formula & symmetry & case & method & result \\
\hline
BaLi$_4$Sb$_2$ & R$\bar{3}$m & sheared by +6.75% between the [0001] and [11$\bar{2}$0] axes & HSE06 & calculated min. direct gap 1.646 eV; median of the optical transition energies 3.883 eV \\
strontium trisulfide & Aea2 & biaxial ε$_∥$ = +1.2%, (001) plane & PBEsol & hole effective mass (harmonic mean over directions) 0.657 m_e; E$_{strain}$ 1.255 meV per atom; ⟨σ$_∥$⟩ (tension positive) 0.701 GPa \\